First-principles data

According to r2SCAN+U, Fe2Li2Si3O10 (P1, No. 1) has a V/N of 12.4 Å³ per atom.

At the HSE06 level, InCuAuY (Imm2, No. 44) shows a V/N of 19.8 Å³ per atom.